Computed values

r2SCAN+D3(BJ) predicts that the Se_Te defect (site 7 of 8) in NbWMo2Te8 (space group No. 6) (sublattice concentration 1/32) has a density of states within about 0.4 eV of the Fermi level of 0.331 states/eV per atom. r²SCAN predicts that WMoB2 (space group No. 38) has a states at Fermi level with spin-orbit coupling of 0.40 per eV per atom. When unstrained Ta2O5 (phase not stated) is measured, the refractive index is 2.24 (single crystal, at 514.5 nm). HSE06+BSE predicts that Ta2O5 (space group No. 12) ((010)-plane biaxial strain: -0.75%) has a binding energy of the lowest direct exciton of 0.755 eV, an energy of the lowest bright exciton of 4.116 eV and a refractive index at 589 nm with excitons of 2.073. rev-vdW-DF2 gives the Zn_Si defect in CdI2-type SiS2 (space group No. 164) (sublattice concentration 1/9) a substitution energy of 2.0 eV. r²SCAN gives Li2WO4-I an electron self-trapping energy of 1.08 eV, a depth of the self-trapped electron's level of 2.41 eV and a depth of the level of an electron self-trapped on W of 2.41 eV. r2SCAN with HSE06 band edges predicts that the P_i defect in chalcopyrite-type BeSiP2 (remark: further charges may be stable) has an emission width at 300 K (hole capture at charge -1) of 0.26 eV. optB86b-vdW predicts that gamma-TiAl (space group P4/mmm) has a magnetic moment of 0.0 μB/atom. PBEsol+DMFT predicts that ZrV2CrC4 (space group No. 160) (lattice parameters set to ZrNb2CrC4 values) has a largest lasting moment of a d shell in the paramagnet of 1.730 μB and a largest instantaneous moment of a d shell of 2.481 μB.